Within PBE, Zn2AuPd4Sc (R-3m) is found to have a unit cell volume (hexagonal axes, 24 atoms) of 381.6 Å³ and a volume per atom of 15.90 Å³.

U3B2C (P3m1) was studied in r2SCAN, where its unit cell volume (Z = 1) equals 82.44 Å³.